r²SCAN+SOC run on CoPd6Zn5 (Immm) finished: magnetic polarization J (spin only) = 0.16 T
r²SCAN+SOC run on RhPt2Cu (R-3m) finished: magnetic polarization J (spin only) = 0.15 T
r²SCAN+SOC run on Ni6CoNb (C2/m, no. 12) finished: magnetic polarization J (spin only) = 0.50 T
r²SCAN+SOC run on Y2Mn5Co12 (R-3m) finished: magnetic polarization J (spin only) = 1.64 T
r²SCAN+SOC run on NiMn5V6 (Immm, no. 71) finished: magnetic polarization J (spin only) = 0.08 T
r²SCAN+SOC run on Rb2NaMnO4 (P21/m) finished: magnetic polarization J (spin only) = 0.17 T
r²SCAN+SOC run on FeRh3Al4 (P4/mmm) finished: magnetic polarization J (spin only) = 0.06 T
r²SCAN+SOC run on VMnRh4Ga2 (P4/mmm) finished: magnetic polarization J (spin only) = 0.64 T
r²SCAN+SOC run on CoFe15 (Pm-3m, no. 221) finished: magnetic polarization J (spin only) = 2.57 T
r²SCAN+SOC run on AlCo4Ge3 (R3, no. 146) finished: magnetic polarization J (spin only) = 0.36 T
r²SCAN+SOC run on MnCrMo (Imma, no. 74) finished: magnetic polarization J (spin only) = 0.47 T
r²SCAN+SOC run on Co2MnV (P4/mmm, no. 123) finished: magnetic polarization J (spin only) = 0.94 T
r²SCAN+SOC run on NiFe2Mo (P4/mmm, no. 123) finished: magnetic polarization J (spin only) = 0.53 T
r²SCAN+SOC run on Ni14CrSb (P4/mmm, no. 123) finished: magnetic polarization J (spin only) = 0.29 T
r²SCAN+SOC run on GaFe2Sc6 (Immm, no. 71) finished: magnetic polarization J (spin only) = 0.13 T
r²SCAN+SOC run on Co5LaP3 (Cmcm, no. 63) finished: magnetic polarization J (spin only) = 0.32 T
r²SCAN+SOC run on Bi2MnSc6 (P-62m, no. 189) finished: magnetic polarization J (spin only) = 0.07 T
r²SCAN+SOC run on Co3RhPt12 (P4/mmm) finished: magnetic polarization J (spin only) = 0.56 T
r²SCAN+SOC run on Pd6FeV (P4/mmm, no. 123) finished: magnetic polarization J (spin only) = 0.60 T
r²SCAN+SOC run on AlCo8Nb3 (P3m1, no. 156) finished: magnetic polarization J (spin only) = 1.03 T
r²SCAN+SOC run on Ni3Ta2Ge (P63/mmc, no. 194) finished: magnetic polarization J (spin only) = 0.44 T
r²SCAN+SOC run on Rb3GdV2O8 (P-3m1) finished: magnetic polarization J (spin only) = 0.33 T
r²SCAN+SOC run on InFe8Ta3 (P3m1, no. 156) finished: magnetic polarization J (spin only) = 1.15 T
r²SCAN+SOC run on TiFe2Rh (F-43m) finished: magnetic polarization J (spin only) = 1.08 T